First-principles data

NdAg2In (Fm-3m) by r2SCAN (remark: without LO-TO splitting) => highest Γ-point phonon frequency 135 cm^-1
Sn6STe5 (P-3m1), -4.5% biaxial strain in the (10-10) plane, other dimensions held by PET-OMat-S (machine-learned potential) (remark: without LO-TO splitting) => highest Γ-point phonon frequency 200 cm^-1
orthorhombic CuSnIrS4 (No. 74) by r2SCAN (remark: without LO-TO splitting) => highest Γ-point phonon frequency 388 cm^-1
cubic Cs2LiIrCl6 (No. 225) by HSE06 (remark: without LO-TO splitting) => highest Γ-point phonon frequency 320 cm^-1